DFT results

Within r2SCAN+rVV10, CaPt4Bi12 (Im-3) is found to have a bulk modulus of 76 GPa.
Within r²SCAN, Ca2CeO4 (Pbam) is found to have a bulk modulus of 112 GPa.